When p-type carriers in LaYO3 [Imma] is calculated with HSE06 + spin-orbit coupling, the thermopower at 600 K for a doping level of 1e+18 cm⁻³ is 696 μV K⁻¹, the thermopower at 600 K for a doping level of 1e+19 cm⁻³ is 498 μV K⁻¹, the thermopower at 600 K for a doping level of 1e+20 cm⁻³ is 309 μV K⁻¹ and the thermopower at 600 K for a doping level of 1e+21 cm⁻³ is 165 μV K⁻¹.
We ran r2SCAN on Ba2ZnGe [P21/m] and found that its L* value is 70, its redness (a*) is 3, its CIELAB b* (+ yellow, − blue) is -5 and its metric chroma C*ab is 6.
We ran r2SCAN on TaPdP2 [Pnma] and found that its L* value is 76, its redness (a*) is 1, its CIELAB b* (+ yellow, − blue) is 3 and its metric chroma C*ab is 4.
We ran r2SCAN+rVV10 on Ba7AgGa5Se15 [P31c] and found that its bulk elastic modulus is 34 GPa.
When Sr2MgP2 [Cmc21] is calculated with r2SCAN+rVV10, the ratio of bulk modulus to shear modulus is 1.55, the longitudinal wave velocity is 5.27 km/s, the vt is 3.10 km/s, the average speed of sound is 3.44 km/s, the T_Debye is 343 K and the κ_min is 0.72 W m-1 K-1.
When Fe4Ir2GaSi [P-4m2] is calculated with r2SCAN, the Vzz at the Ga nucleus is -0.06 ×10²¹ V/m², the EFG asymmetry parameter η at the Ga site is 0.00, the abs(CQ) for Ga is 0.252 MHz, the highest nuclear quadrupole resonance frequency of gallium is 0.126 MHz and the Vzz at the Si nucleus is 0.03 ×10²¹ V/m².
When Ti6MoBi2 [P-62m] is calculated with r2SCAN, the mean atoms-in-molecules (AIM) charge on Ti is 0.96 e, the mean atoms-in-molecules (AIM) charge on Mo is -2.47 e and the mean atoms-in-molecules (AIM) charge on Bi is -1.63 e.
When Ba3MgAu [C2/m] is calculated with r2SCAN, the formation energy per atom is -0.31 eV atom⁻¹.
When YPdSi [Pmmn] is calculated with r2SCAN, the shortest Pd–Si bond length is 2.50 Å, the shortest Y–Pd bond length is 2.90 Å and the shortest Y–Si bond length is 2.96 Å.
We ran r2SCAN on HfMnRu2 [P4/mmm] and found that its abs(CQ) for Mn is 0.715 MHz, its highest nuclear quadrupole resonance frequency of manganese is 0.215 MHz, its Vzz at the Ru nucleus is -3.55 ×10²¹ V/m², its EFG asymmetry parameter η at the Ru site is 0.71, its abs(CQ) for Ru is 39.5 MHz and its highest nuclear quadrupole resonance frequency of ruthenium is 11.0 MHz.
We ran r2SCAN on TbTiO3Cl [C2/m] and found that its mean atomic volume is 15.0 A^3/atom.
We ran r2SCAN on Mn2ZnN [Cmcm] and found that its stiffness matrix element C11 is 214 GPa, its stiffness matrix element C12 is 52.1 GPa, its stiffness matrix element C13 is 37.7 GPa, its stiffness matrix element C22 is 226 GPa, its stiffness matrix element C23 is 40.1 GPa and its stiffness matrix element C33 is 215 GPa.
When tetragonal spinel LiZnNbO4 [P4322] is calculated with r2SCAN, the Vzz at the Li nucleus is 0.062 ×10²¹ V/m², the EFG asymmetry parameter η at the Li site is 0.80, the abs(CQ) for Li is 0.060 MHz, the highest nuclear quadrupole resonance frequency of lithium is 0.033 MHz, the Vzz at the Zn nucleus is 0.85 ×10²¹ V/m² and the EFG asymmetry parameter η at the Zn site is 0.42.
When Sr2Mn2O5 [Pbam] is calculated with Boltzmann equation in the hybrid HSE06, the proportion of lattice thermal conductivity due to interband phonon tunnelling at 300 K (Boltzmann transport, HSE06) is 9.04 % and the mean relative phonon linewidth at 300 K (BTE, HSE06) is 2.17 %.
When Na4Al3Ge3O12I [P-43n] is calculated with r2SCAN, the sodium phonon band centre is 181 cm^-1, the aluminum phonon band centre is 488 cm^-1, the germanium phonon band centre is 307 cm^-1, the oxygen phonon band centre is 482 cm^-1 and the iodine phonon band centre is 54 cm^-1.
We ran r2SCAN on Ir2O2F3 [C2/c] and found that its Vzz at the O nucleus is -12.7 ×10²¹ V/m², its EFG asymmetry parameter η at the O site is 0.17, its abs(CQ) for O is 7.88 MHz and its highest nuclear quadrupole resonance frequency of oxygen is 2.35 MHz.
When LiB [P63/mmc] (at the lattice parameters of IrB) is calculated with PBEsol+SOC, the lowest Γ-point phonon frequency excluding acoustic modes (imaginary reported as negative) is -399.6 cm^-1.
When HfTi2CdC2 [P63/mmc] is calculated with r2SCAN, the bulk elastic modulus is 143 GPa.
When BaAg2SnTe4 [I222] is calculated with PBEsol (remark: without LO-TO splitting), the highest-frequency Γ mode without LO–TO splitting is 181 cm^-1.
When wurtzite SiC is calculated with r2SCAN, the specific heat cv at 298 K is 0.661 J g⁻¹ K⁻¹.
When Pb2CdSnTe4 [R-3m] is calculated with PBEsol, the formation energy per atom is -0.32 eV atom⁻¹.
When NbAu8Al2 [C2/m] is calculated with r2SCAN, the Re(ε) at 633 nm is -8.1 and the dielectric loss factor ε″ at 633 nm wavelength is 24.
We ran r2SCAN on CuZn2IrO6 [P21/c] and found that its stiffness matrix element C11 is 267 GPa, its stiffness matrix element C12 is 149 GPa, its stiffness matrix element C13 is 118 GPa, its stiffness matrix element C22 is 316 GPa, its stiffness matrix element C23 is 119 GPa and its stiffness matrix element C33 is 143 GPa.
We ran r2SCAN on BaSr3Cl4F4 [I4mm] (remark: doubtful) and found that its directional harmonic mean hole mass ⟨1/mh*⟩⁻¹ is 1.219 m₀.